Formula & Symmetry & Functional & Result \\
\hline
cubic In4Pt16Ce3La & P-43m, cubic & MACE-MPA-0 (machine-learned potential) & volume of the unit cell 455.0 Å³; number of atoms in the cell 24; volume per atom 18.96 Å³ \\
monoclinic TiLi2Cs2Te4 & P2, monoclinic & PBEsol & cell volume (9 atoms) 318.5 Å³ \\